First-principles data

| Formula | Symmetry | System | Functional | Remark | Result |
|---|---|---|---|---|---|
| SnReCl6 | P-31c | (0001) slab | r2SCAN+rVV10 | - | surface ionization energy 6.24 eV |
| AgCuSe<sub>4</sub>SiZn | #82 | (100)-plane biaxial strain: -0.5% | PET-MAD-S 1.6 (machine-learned potential) | - | volume 22.5 Å³/atom |
| FeO<sub>5</sub>S | #15 | - | HSE06 | - | theoretical band gap 1.82 eV |
| FeMgSc<sub>2</sub>(110) surface | #123 | 6.6 Å thin film | HSEsol | doubtful: it includes the strain energy of another functional's geometry | surface energy 1.81 J/m2 |